{"formula": "Tl2O", "sg": "P63mc", "xc": "r²SCAN+rVV10", "unit cell volume [Å³]": 135.5, "number of atoms in the cell": 6}
{"formula": "rhombohedral ScSbSe2Te", "sg": "R3m", "xc": "PET-OMAD-S+D3(BJ) (machine-learned potential)", "unit cell volume (hexagonal axes, 15 atoms) [Å³]": 375.4}
{"formula": "orthorhombic Sc3GaN4", "sg": "Cmmm", "xc": "DFT (r2SCAN)", "volume of the unit cell [Å³]": 176.2, "number of formula units Z": 2, "volume per atom [Å³]": 11.01}
{"formula": "tetragonal SrPb4", "sg": "I4/mmm", "xc": "hybrid DFT (HSE06)", "unit cell volume [Å³]": 357.6, "number of atoms in the cell": 10}